First-principles data

| Compound | Symmetry | Case | Functional | Result | experiment |
|---|---|---|---|---|---|
| lanthanum silver antimonide (LaAgSb2) | P4/nmm, tetragonal | pressure: 8 GPa | PBEsol | density of states within about 0.2 eV of the Fermi energy 0.280 states/eV per atom; Voigt–Reuss–Hill shear modulus 47.90 GPa; E_Hill 124.6 GPa; elastic constant C11 167.0 GPa; elastic constant C12 89.06 GPa; elastic constant C13 83.59 GPa | - |
| hcp Zn | - | +2.4% (0001) biaxial strain, out-of-plane dimension fixed | PBEsol+D3(BJ) | avg. Fermi velocity vF 12.71 10⁵ m/s; direction-averaged ωp 9.287 eV; bare in-plane plasma frequency ωp,ab 8.093 eV; unscreened plasma frequency along c 11.30 eV; (ρλ)_avg over directions 8.542 10⁻¹⁶ Ω m²; in-plane ρλ product 10.29 10⁻¹⁶ Ω m² | unstrained Zn (P63/mmc): plasma energy = 10 eV, plasma energy = 10.01 eV |
| intermetallic LaAgAl2 | P4/nmm, tetragonal | - | PBEsol | formation enthalpy -0.23 eV/atom | - |
| NiBr2 | - | sheet, two layers, parallel, Br over Ni | LDA | highest spin moment of any atom 1.338 Bohr magnetons | - |